First-principles data

When hexagonal InZn$_3$Zr$_5$ (space group P6$_3$/mcm, No. 193) is calculated with DFT-r2SCAN, the resistivity times mean free path along worst axis is 51.0 ×10⁻¹⁶ Ω m².

When hexagonal Pt$_7$Ca$_{10}$Si$_3$ (space group P6$_3$/mcm, No. 193) is calculated with DFT-r2SCAN, the resistivity times mean free path along worst axis is 128 ×10⁻¹⁶ Ω m².

When La2ScRh3As4 (space group P-4m2) is calculated with DFT-r2SCAN, the resistivity times mean free path along worst axis is 57.6 ×10⁻¹⁶ Ω m².

We ran DFT-r2SCAN on orthorhombic PtRhNiSc (space group Pmmm, No. 47) and found that its resistivity times mean free path along worst axis is 10.3 ×10⁻¹⁶ Ω m² and its spin polarisation of current is -6 %.

When tetragonal Zn$_2$AuSc$_3$ (space group P4/mmm, No. 123) is calculated with DFT-r2SCAN, the resistivity times mean free path along worst axis is 15.5 ×10⁻¹⁶ Ω m².

We ran DFT-r2SCAN on monoclinic Cu$_4$Mg$_2$Sr$_3$ (space group C2/m, No. 12) and found that its resistivity times mean free path along worst axis is 36.1 ×10⁻¹⁶ Ω m².

We ran DFT-r2SCAN on tetragonal Ag$_4$La$_3$Ba (space group P4/mmm, No. 123) and found that its resistivity times mean free path along worst axis is 14.1 ×10⁻¹⁶ Ω m².

We ran DFT-r2SCAN on tetragonal Ga$_2$ZnCuLi$_4$ (space group P$\bar{4}$m2, No. 115) and found that its resistivity times mean free path along worst axis is 10.8 ×10⁻¹⁶ Ω m².

We ran DFT-r2SCAN on orthorhombic Ir$_3$HfSc$_2$ (space group Cmmm, No. 65) and found that its resistivity times mean free path along worst axis is 43.9 ×10⁻¹⁶ Ω m².

When rhombohedral ZnRh$_8$Y$_3$ (space group R3m, No. 160) is calculated with DFT-r2SCAN, the resistivity times mean free path along worst axis is 20.0 ×10⁻¹⁶ Ω m².

When orthorhombic Cu$_3$Y$_2$Si (space group Fmmm, No. 69) is calculated with DFT-r2SCAN, the resistivity times mean free path along worst axis is 18.1 ×10⁻¹⁶ Ω m².

We ran DFT-r2SCAN on tetragonal PtZr$_2$Hf (space group P4/mmm, No. 123) and found that its resistivity times mean free path along worst axis is 17.6 ×10⁻¹⁶ Ω m².

We ran DFT-r2SCAN on tetragonal Ru$_2$MnMgC (space group P4/mmm, No. 123) and found that its resistivity times mean free path along worst axis is 16.5 ×10⁻¹⁶ Ω m².

We ran DFT-r2SCAN on tetragonal Rh$_2$Fe (space group I4$_1$/amd, No. 141) and found that its resistivity times mean free path along worst axis is 21.7 ×10⁻¹⁶ Ω m².

We ran DFT-r2SCAN on orthorhombic Ag$_5$PdY$_6$ (space group Cmmm, No. 65) and found that its resistivity times mean free path along worst axis is 14.7 ×10⁻¹⁶ Ω m².

We ran DFT-r2SCAN on tetragonal Ga$_3$AuCu$_4$Y$_2$ (space group P$\bar{4}$m2, No. 115) and found that its resistivity times mean free path along worst axis is 24.6 ×10⁻¹⁶ Ω m².

When Pd3AuSn2 (space group P-3m1) is calculated with DFT-r2SCAN, the resistivity times mean free path along worst axis is 16.1 ×10⁻¹⁶ Ω m².

When monoclinic Mg$_2$Sr$_3$Sb$_4$ (space group C2/m, No. 12) is calculated with r²SCAN+rVV10, the resistivity times mean free path along worst axis is 896 ×10⁻¹⁶ Ω m².

We ran DFT-r2SCAN on hexagonal CuDyGe (space group P6$_3$mc, No. 186) and found that its resistivity times mean free path along worst axis is 112 ×10⁻¹⁶ Ω m².

When orthorhombic Nb$_2$Ta$_3$B$_6$ (space group Cmmm, No. 65) is calculated with DFT-r2SCAN, the resistivity times mean free path along worst axis is 14.0 ×10⁻¹⁶ Ω m².

We ran DFT-r2SCAN on Nb5Ge3C (space group P63/mcm) and found that its resistivity times mean free path along worst axis is 30.0 ×10⁻¹⁶ Ω m².

When Pd12Cu6Sn (space group R-3) is calculated with DFT-r2SCAN, the resistivity times mean free path along worst axis is 20.4 ×10⁻¹⁶ Ω m².

When rhombohedral NbTa$_2$In$_2$Se$_6$ (space group R32, No. 155) is calculated with DFT-r2SCAN, the resistivity times mean free path along worst axis is 495 ×10⁻¹⁶ Ω m².

We ran DFT-r2SCAN on Ta2Pt (space group Fmmm) and found that its resistivity times mean free path along worst axis is 10.8 ×10⁻¹⁶ Ω m².